With DFT-PBEsol, we obtain for Nb4VS8 (P63/mmc) a current-weighted electron mean free path at 300 K of 7.3 nm and a transport spin polarization P (majority minus minority) of -43 %.